r2SCAN meta-GGA predicts that Au5Ca [F-43m] has a unit cell volume of 473.3 Å³ and a number of formula units Z of 4. r2SCAN meta-GGA predicts that AlW2Si3 [P4mm] has a volume of the conventional unit cell of 82.92 Å³ and a number of atoms in the cell of 6. r2SCAN meta-GGA predicts that Be3Sc4Ge4 [P-6m2] has a conventional cell volume of 183.0 Å³ and a number of atoms in the cell of 11. r2SCAN meta-GGA gives OsTi6Ge [Pm-3] a unit-cell volume of 127.3 Å³ and a number of formula units Z of 1. r2SCAN+U gives FeBaO3 [P6_3mc] a unit cell volume (20 atoms) of 262.2 Å³. HSE06 hybrid DFT gives GaInAg2GeO6 [C2] a unit cell volume of 300.6 Å³ and a number of formula units Z of 2. DFT-LDA gives AlGa3Sb4 [P-43m] a unit cell volume of 222.4 Å³, a number of formula units Z of 1 and a volume per atom of 27.80 Å³. HSE06 hybrid DFT predicts that Pd2Ba2SeS3 [Ima2] has a unit-cell volume (32 atoms) of 852.9 Å³. PET-OMat-S (machine-learned potential) gives RhRbCsCl4Br2 [I-4m2] a volume of the unit cell (18 atoms) of 578.7 Å³. rSCAN gives Sn2Ir [Fm-3m] a unit cell volume of 257.6 Å³, a number of formula units Z of 4 and a volume per atom of 21.47 Å³. HSE06 hybrid DFT gives BiTa2K3O9 [P-3m1] a cell volume V (15 atoms) of 196.8 Å³. HSE06 hybrid DFT predicts that ScMo5 [C2/m] has a conventional cell volume (Z = 2) of 192.7 Å³. r2SCAN meta-GGA gives ZnSCl2 [C2] a unit cell volume of 1949 Å³, a number of atoms in the cell of 64 and a volume per atom of 30.45 Å³. DFT (PBEsol) gives AlScSi [I4/mmm] a cell volume of 203.0 Å³ and a number of atoms in the cell of 12. MACE-MPA-0 (machine-learned potential) predicts that Mg2SrAs2 [P-3m1] has a volume of the unit cell (5 atoms) of 127.1 Å³. r2SCAN+rVV10 predicts that Ru3RbO5N [P2_1/m] has a volume of the conventional unit cell of 297.6 Å³ and a number of formula units Z of 2. r2SCANh predicts that SrCaTa2Nb2O12 [P21] has a unit cell volume (36 atoms) of 458.6 Å³. r2SCAN meta-GGA gives Y2AsSe [R-3m] a unit cell volume (hexagonal axes) of 292.2 Å³, a number of formula units Z of 3 and a volume per atom of 24.35 Å³. r2SCAN meta-GGA gives ordered CdTe0.75Se0.25 [P-43m] a unit cell volume of 268.8 Å³ and a number of atoms in the cell of 8. DFT (PBEsol) gives Hf5MnRh4 [P4/mmm] a cell volume of 165.0 Å³ and a number of atoms in the cell of 10. HSE06 hybrid DFT gives Fe2O3 [C2/m] a unit cell volume (Z = 6) of 413.7 Å³ and a volume per atom of 13.79 Å³. DFT (PBE) predicts that In5RhCe [P4/mmm] has a cell volume of 168.2 Å³ and a number of atoms in the cell of 7. SCAN+rVV10 predicts that GaPdMg [I4mm] has a unit cell volume (6 atoms) of 92.74 Å³ and a volume per atom of 15.46 Å³. r2SCAN meta-GGA predicts that Sn2Mg2CaSr [P-3m1] has a cell volume of 170.5 Å³ and a number of formula units Z of 1. r2SCAN+rVV10 predicts that CsKZn2Sb2 [P-3m1] has a cell volume of 198.1 Å³ and a number of atoms in the cell of 6. MACE-MPA-0+D3(BJ) (machine-learned potential) predicts that ordered In0.5Ga0.5Te [P-6m2] has a unit-cell volume of 253.1 Å³ and a number of atoms in the cell of 8. r2SCAN+U gives MnCa4O5 [P2_1/m] a unit cell volume (20 atoms) of 263.6 Å³ and a volume per atom of 13.18 Å³. r2SCAN meta-GGA predicts that Cd6TeS4Se [Cm] has a unit cell volume (Z = 2) of 657.6 Å³. MACE-MPA-0 (machine-learned potential) gives Sn2Ag [R-3m] (remark: doubtful: it relaxed to a cell whose proportions differ from the given one's by over 8%) a conventional cell volume (hexagonal axes, Z = 3) of 238.7 Å³ and a volume per atom of 26.52 Å³. r2SCAN meta-GGA gives SrCuZnSi2 [I-4m2] a unit cell volume (Z = 2) of 179.8 Å³. B3LYP gives 1T-HfTe2 (remark: it relaxed far from the starting structure) a cell volume of 166.4 Å³, a number of atoms in the cell of 3 and a volume per atom of 55.47 Å³. PET-OMAD-S (machine-learned potential) predicts that CdNaKS2 [I-4m2] has a cell volume V of 249.8 Å³ and a number of formula units Z of 2.